Formula; Space group; Case; Functional; Result
triclinic C₁₃H₁₆Ru; P-1; at 2 GPa; rVV10; lowest zone-centre optic mode frequency (negative when imaginary) 50.19 cm^-1
tetragonal Ti₂V₂Pt; I4/mmm; -; PBEsol; "lowest zone-centre optic mode frequency (negative when imaginary) 119.1 cm^-1; basal-plane ρe-ph at room temperature 29.16 μΩ-cm; c-axis resistivity due to electron-phonon scattering at room temperature 69.36 μΩ-cm; electron-phonon coupling strength λ 0.612; electron mean free path (EMFP) at room temperature 2.862 nm"
tetragonal Cs₂PdH₄; P4₂/mnm; uniaxial strain ∥ [001]: +3.6%, transverse dimensions constant; PBEsol; "lowest zone-centre optic mode frequency (negative when imaginary) 29.58 cm^-1; direction-averaged optical dielectric constant 2.982; directionally averaged long-wavelength refractive index 1.727; signed birefringence (nε − nω) 0.025"
Hf5Pt3; P-4m2; -; PET-MAD-S 1.6 (machine-learned potential); lowest zone-centre optic mode frequency (negative when imaginary) 49.35 cm^-1
orthorhombic Ba₂ScO₃; Immm; +1.5% [001] uniaxial strain; HSE06; lowest zone-centre optic mode frequency (negative when imaginary) 79.46 cm^-1
trigonal PbSi₂CGe₂; P3m1; +1% isotropic strain within the (11-20) plane; r2SCAN; lowest zone-centre optic mode frequency (negative when imaginary) 60.55 cm^-1
rhombohedral Cd₂Hg₃Se₅; R3m; -; Stillinger-Weber (force field); lowest zone-centre optic mode frequency (negative when imaginary) 29.60 cm^-1
orthorhombic PbSn₃Te₃Se; Amm2; -; PBEsol; lowest zone-centre optic mode frequency (negative when imaginary) -37.72 cm^-1
MgCdZn4Te6; P3m1; -; PBEsol; lowest zone-centre optic mode frequency (negative when imaginary) 20.70 cm^-1
rhombohedral YSc₂InN₄; R3m; -; PBEsol; "lowest zone-centre optic mode frequency (negative when imaginary) 99.40 cm^-1; direction-averaged optical dielectric constant 10.05; directionally averaged long-wavelength refractive index 3.170"
cubic TaMn₄Ru; F-43m; (111) plane strained biaxially by +2%, remaining dimensions unchanged; r2SCAN; lowest zone-centre optic mode frequency (negative when imaginary) 84.77 cm^-1
tetragonal ZnInAlS₄; I-4; +1.5% isotropic strain within the (100) plane; PBEsol; "lowest zone-centre optic mode frequency (negative when imaginary) 88.16 cm^-1; direction-averaged optical dielectric constant 5.795; directionally averaged long-wavelength refractive index 2.407"
ZrNH; F-43m; -; PBEsol; lowest zone-centre optic mode frequency (negative when imaginary) 351.7 cm^-1
trigonal Hg₅ZnS₂Te₄; P3m1; -; PET-OMAD-S (machine-learned potential); lowest zone-centre optic mode frequency (negative when imaginary) 11.88 cm^-1
tetragonal Sc₂TiZn; P4/mmm; -; PET-MAD-S 1.6 (machine-learned potential); lowest zone-centre optic mode frequency (negative when imaginary) 146.9 cm^-1
zinc-blende beryllium monosulfide; -; +1% isotropic strain within the (110) plane; HSE06; lowest zone-centre optic mode frequency (negative when imaginary) 558.8 cm^-1